Calculated properties

When AgTeF6 (space group Fm-3m) is calculated with DFT-PBEsol, the unit cell volume is 629.2 Å³, the number of formula units Z is 4 and the volume per atom is 19.66 Å³. We ran BEEF-vdW on AlInTe3 (space group C2/m) and found that its cell volume is 738.0 Å³, its number of atoms in the cell is 20 and its volume per atom is 36.90 Å³. We ran DFT (r2SCAN) on Lu2Hf3 (space group P21/m) and found that its volume of the conventional unit cell is 244.3 Å³, its number of atoms in the cell is 10 and its volume per atom is 24.43 Å³. When GaZrSi (space group P-6m2) is calculated with hybrid DFT (HSE06), the unit cell volume is 51.28 Å³ and the number of formula units Z is 1. When Ba3P3N7 (space group P2/c) is calculated with DFT (r2SCAN), the unit cell volume is 392.1 Å³ and the number of formula units Z is 2. When GeSi3 (space group R3m) is calculated with PET-OMat-S (machine-learned potential), the unit-cell volume (hexagonal axes) is 253.6 Å³, the number of formula units Z is 3 and the volume per atom is 21.13 Å³. When NaCl-type magnesium selenide is calculated with DFT-PBE, the unit cell volume (Z = 4) is 171.1 Å³. When CoCO3 (space group R-3c) is calculated with DFT-PBE, the unit cell volume (hexagonal axes) is 286.5 Å³, the number of formula units Z is 6 and the volume per atom is 9.550 Å³. When BiHgS2 (space group P3m1) is calculated with DFT-PBE, the unit cell volume is 118.1 Å³, the number of atoms in the cell is 4 and the volume per atom is 29.53 Å³. We ran r²SCAN+rVV10 on Na7CaSi8O7N9 (space group P1) and found that its unit cell volume is 369.9 Å³ and its number of atoms in the cell is 32. We ran SevenNet-l3i5 (machine-learned potential) on NiPtIr2Si4 (space group Pm) and found that its cell volume V (8 atoms) is 114.0 Å³ and its volume per atom is 14.25 Å³. When Rh6SrSi3As (space group P-6m2) is calculated with DFT (r2SCAN), the volume of the conventional unit cell is 165.2 Å³, the number of atoms in the cell is 11 and the volume per atom is 15.02 Å³. When PdYSi (space group Pmmn) is calculated with DFT (r2SCAN), the unit cell volume (Z = 8) is 450.0 Å³. When copper (space group Fm-3m) is calculated with GFN1-xTB (tight binding), the cell volume (4 atoms) is 55.91 Å³. We ran GFN1-xTB (tight binding) on Pb6SeSTe4 (space group Cmmm) and found that its unit-cell volume (24 atoms) is 677.5 Å³. We ran DFT (r2SCAN) on BiIrAs (space group P21/c) and found that its unit cell volume is 254.3 Å³ and its number of formula units Z is 4. We ran PET-OMat-S (machine-learned potential) on ScTaC2 (space group P63/mmc) and found that its cell volume is 94.64 Å³, its number of atoms in the cell is 8 and its volume per atom is 11.83 Å³. We ran DFT (r2SCAN) on Al4Zn4Mg4Ag3LiO16 (space group P1) and found that its unit-cell volume (32 atoms) is 382.7 Å³. We ran r²SCAN+U+rVV10 on V4Sr4O11 (space group C2) and found that its unit cell volume is 484.1 Å³ and its number of formula units Z is 2. When WVC2 (space group Pmm2) is calculated with revTPSS, the unit cell volume is 39.05 Å³ and the number of formula units Z is 1. We ran DFT-PBEsol on bcc tungsten and found that its unit cell volume is 31.42 Å³ and its number of atoms in the cell is 2. We ran DFT (r2SCAN) on AlCo2FeC (space group P4/mmm) and found that its volume of the unit cell (Z = 1) is 51.75 Å³. When Cu2TeSe6 (space group P-31m) is calculated with AM05, the conventional cell volume (Z = 1) is 181.0 Å³. We ran DFT (r2SCAN) on Rb2KIrF6 (space group Fm-3m) and found that its unit cell volume is 719.8 Å³ and its number of atoms in the cell is 40.